Simulation summary

Calculations on Cr3Ge (Fm-3m) (-0.5% equibiaxial strain in (111)) with PBEsol+DMFT yield a coefficient of the T-linear term in the electronic heat capacity of 15.904 mJ/(mol K²).

Calculations on Ti3Zn2N (P4132) with r²SCAN yield a hull distance of 48 meV/atom, an atomization energy per atom of 4.47 eV per atom, a density of states at the Fermi level of 0.74 per eV per atom, a γ_bare of 10.50 mJ/(mol K²) and a ρ_calc of 6.02 g/cm^3.

With r²SCAN, we obtain for Sr2Pt3AuZn4 (P-4m2) a hull distance of 23 meV/atom, an atomization energy per atom of 3.70 eV per atom, a density of states at the Fermi level of 0.33 per eV per atom, a γ_bare of 7.9 mJ/(mol K²), a ρ_calc of 10.17 g/cm^3 and a formation energy with SOC of -0.675 eV per atom.

Calculations on ScHf2Te4 (C2/m) with r2SCAN+rVV10 yield a hull distance of 9 meV/atom, an atomization energy per atom of 5.01 eV per atom, a density of states at the Fermi level of 0.43 per eV per atom, a γ_bare of 7.14 mJ/(mol K²), a ρ_calc of 8.05 g/cm^3 and a formation energy with SOC of -1.059 eV per atom.

Calculations on Ni2CuB (C2/m) with r²SCAN yield a hull distance of 43 meV/atom, an atomization energy per atom of 5.02 eV per atom, a density of states at the Fermi level of 0.40 per eV per atom, a γ_bare of 3.72 mJ/(mol K²) and a ρ_calc of 8.38 g/cm^3.

Calculations on La5Zn2 (Ibam) with r²SCAN yield a hull distance of 54 meV/atom, an atomization energy per atom of 3.38 eV per atom, a density of states at the Fermi level of 1.04 per eV per atom, a γ_bare of 17.08 mJ/(mol K²) and a ρ_calc of 6.46 g/cm^3.

Calculations on Y4AgGa12 (Im-3m) with r²SCAN yield a hull distance of 14 meV/atom, an atomization energy per atom of 3.68 eV per atom, a density of states at the Fermi level of 0.34 per eV per atom, a γ_bare of 13.6 mJ/(mol K²) and a ρ_calc of 6.69 g/cm^3.

With r²SCAN, we obtain for Hf2N2Se (P63/mmc) a heat capacity at 50 K and constant volume of 22.5 J/(mol K), a heat capacity at 100 K and constant volume of 53.5 J/(mol K), a heat capacity at 200 K and constant volume of 83.5 J/(mol K), a heat capacity at 298 K and constant volume of 100.0 J/(mol K), a heat capacity at 600 K and constant volume of 117.0 J/(mol K) and a heat capacity at 1000 K and constant volume of 122.0 J/(mol K).